Computed values

- MgZnO2 (P-4m2, No. 115): PBEsol volume of the conventional unit cell 47.40 Å³, number of formula units Z 1
- TaW6Mo (P2/m, No. 10): PBEsol volume of the conventional unit cell (Z = 1) 126.9 Å³, volume per atom 15.87 Å³
- Mg2(OH)3Cl (Pm, No. 6): r²SCAN+rVV10 volume of the conventional unit cell (Z = 2) 177.3 Å³
- PbSe2O6 (P21/c, No. 14): SCAN+rVV10 volume of the conventional unit cell 281.2 Å³, number of atoms in the cell 18
- Pt4TeS3 (Pm, No. 6): r²SCAN+rVV10 volume of the conventional unit cell 162.1 Å³, number of atoms in the cell 8
- BaTbAgS3 (C2/m, No. 12): r2SCAN volume of the conventional unit cell 597.4 Å³, number of formula units Z 4, volume per atom 24.89 Å³
- LaAg4Zn2 (I4/mmm, No. 139): PBEsol volume of the conventional unit cell (Z = 2) 257.9 Å³
- TiCrTa2O8 (Imm2): r²SCAN+rVV10 volume of the conventional unit cell 264.0 Å³, number of atoms in the cell 24
- Hf2IrAl8 (P4/mmm): HSE06 volume of the conventional unit cell (11 atoms) 185.7 Å³
- MgSn2As2 (Cmc21, No. 36): PBEsol volume of the conventional unit cell 483.2 Å³, number of atoms in the cell 20, volume per atom 24.16 Å³
- Ca2GaO2(BO3) (Ima2): r2SCAN volume of the conventional unit cell (Z = 4) 390.2 Å³, volume per atom 10.84 Å³
- TiCo3B (Pm-3m, No. 221): HSE06 volume of the conventional unit cell 51.56 Å³, number of formula units Z 1
- SnTiO3 (R-3c, No. 167): SevenNet-l3i5 (machine-learned potential) volume of the conventional unit cell (hexagonal axes) 367.9 Å³, number of formula units Z 6
- Nb3Pd (Cmmm, No. 65): r2SCAN volume of the conventional unit cell 136.8 Å³, number of atoms in the cell 8
- manganese hexafluorozirconate (R-3, No. 148): r²SCAN+U volume of the conventional unit cell (hexagonal axes, 24 atoms) 394.6 Å³
- NaInSe2 (I-42d, No. 122): r2SCAN volume of the conventional unit cell 486.2 Å³, number of atoms in the cell 16